First-principles data

When Na2PbInBr5 in Cmc2_1 is calculated with r2SCAN+rVV10, the per-atom electron population of the occupied Pb(6s) states is 2.0, the DOS-weighted average of E − E_VBM over occupied Pb 6s states is -6.78 eV, the per-atom electron population of the occupied Pb(6p) states is 1.4, the per-atom electron population of the occupied In(5s) states is 1.9, the DOS-weighted average of E − E_VBM over occupied In 5s states is -2.23 eV and the per-atom electron population of the occupied In(5p) states is 0.9.
When okayamalite (Ca2SiB2O7) is calculated with DFT (r2SCAN), the per-atom electron population of the occupied Si(3p) states is 0.9, the DOS-weighted average of E − E_VBM over occupied Si 3p states is -4.86 eV, the per-atom electron population of the occupied B(2p) states is 1.0, the DOS-weighted average of E − E_VBM over occupied B 2p states is -5.02 eV, the per-atom electron population of the occupied O(2p) states is 5.1 and the DOS-weighted average of E − E_VBM over occupied O 2p states is -2.71 eV.
When cubic cadmium telluride (110) covered by hexagonal Hf5Ge3(10-10) is calculated with r2SCAN+rVV10, the minimum interfacial distance is 2.76 angstrom and the interface dipole Δ is -0.431 eV.
When FePa6Cl15 in I4/mmm is calculated with hybrid DFT (HSE06), the calculated minimum direct band gap is 1.19 eV.
When W on Ga's site in amorphous Ga2O3 (mean over sites) is calculated with hybrid DFT (HSE06) (remark: this method missed its lab check; a learned potential made the glass; often inside a band), the ε_vert(+3→+2) − E_VBM is 3.80 eV and the E_c − E_vert(+3→+2) is -0.04 eV.
When Ti2RhAu in P4/mmm is calculated with DFT (r2SCAN), the reflectance trough wavelength is 490 nm and the minimum reflectance of the dip is 45 %.
When CdCl2-type CoCl2 is calculated with hybrid DFT (HSE06), the largest single-site spin moment (m_max) is 2.676 μ_B. When CoCl2 (R-3m) is measured, the ordered moment is 3 μB (rhombohedral, for Co, neutron diffraction).
When WMoAl2 in Pmmm is calculated with PET-OMAD-S (machine-learned potential), the wavenumber of the lowest-lying optical phonon at the Brillouin zone centre (negative if imaginary) is -81.60 cm-1.
We ran r2SCAN+rVV10 with HSE06 band edges on the bcc vanadium(110)/rhombohedral germanium telluride (11-20) interface (remark: this method failed a lab check: a barrier's change between two metals on one substrate) and found that its Schottky barrier to the conduction band is 0.185 eV.
We ran r2SCAN+rVV10 on the (010) surface of Cs4Li3AlAs2Te2 in Pccm and found that its surface ionization potential (semilocal DFT) is 1.79 eV and its surface EA (semi-local DFT) is -0.07 eV.
When Y3CrS6 in Pnnm (at 300 K) is calculated with DFT (r2SCAN), the phonon thermal conductivity (κ_ph) is 3.0 W m⁻¹ K⁻¹, the lattice thermal conductivity without isotope scattering is 3.0 W m⁻¹ K⁻¹, the lattice thermal conductivity κ_L for 100 nm grains is 2.3 W m⁻¹ K⁻¹, the lattice thermal diffusivity α_L is 1.6 mm²/s, the ρc_v is 1.88 MJ/(m³ K) and the specific-heat-weighted anharmonic phonon linewidth in percent of frequency is 1.3.
When RbBaYCl6 in P-31c is calculated with r2SCAN+rVV10, the m_e* is 3.80 m₀.
When alpha-SrAl2O4 is calculated with DFT (r2SCAN) (remark: signs depend on the cell's orientation), the electronic contribution to the Pockels coefficient r22 is -0.01 pm/V, the electronic contribution to the Pockels coefficient r32 is 0.13 pm/V, the electronic contribution to the Pockels coefficient r52 is -0.01 pm/V, the electronic contribution to the Pockels coefficient r12 is -0.02 pm/V, the electronic contribution to the Pockels coefficient r61 is -0.02 pm/V and the electronic contribution to the Pockels coefficient r43 is 0.12 pm/V.
When β-CoAl is calculated with DFT (r2SCAN), the calculated energy gap is 0.00 eV. Measurements on CoAl (Pm-3m) find a band gap of 0 eV (metallic, no gap).
When Cu2MgF8 in P2_1/c is calculated with DFT (r2SCAN), the Fröhlich polaron constant α of conduction electrons is 4.93, the E_b (electron polaron) is 229 meV and the average longitudinal optical (LO) phonon energy is 45 meV.
When Rb2TbSbTe4 in P2/m is calculated with r2SCAN+rVV10, the energy separation ΔE to the next valence band is 0.23 eV.